Simulation summary

[DFT (r2SCAN)] ordered In₀.₅GaAl₀.₅Se₃ in C2/c, monoclinic: volume of the conventional unit cell (40 atoms) = 958.0 Å³, volume per atom = 23.95 Å³
[DFT (r2SCAN)] CaAg₂InF₈ in P2/m, monoclinic: volume of the conventional unit cell = 159.7 Å³, number of formula units Z = 1
[DFT (r2SCAN)] Hf₂NbIn in Cmcm, orthorhombic: volume of the conventional unit cell = 329.9 Å³, number of atoms in the cell = 16
[DFT (r2SCAN)] FrRbAg₂Te₂ in P3̄m1, trigonal: volume of the conventional unit cell (6 atoms) = 221.0 Å³